Calculated properties

| crystal | space group | method | m*_DOS,h [m₀] | energy separation between the highest and second-highest valence bands at the VBM k-point [eV] | closest approach in energy of the top valence band to the next lower band around the VBM [eV] | average in-plane electron effective mass [m₀] |
|---|---|---|---|---|---|---|
| Ga3AsS2 | #156 | r2SCAN | 1.93 | 0.00 | 0.00 | 0.19 |